When Ni4InSb in Cmcm is calculated with GGA-PBEsol, the conventional cell volume (Z = 4) is 332.9 Å³.
We ran r²SCAN+rVV10 on RbFe₂Te₃ in Cmcm and found that its conventional cell volume (Z = 4) is 752.9 Å³.
We ran r²SCAN+rVV10 on LiCaN in F-43m and found that its conventional cell volume is 166.2 Å³ and its number of formula units Z is 4.
We ran r²SCAN on ScZr₂N₃ in P-3m1 and found that its conventional cell volume is 70.98 Å³ and its number of atoms in the cell is 6.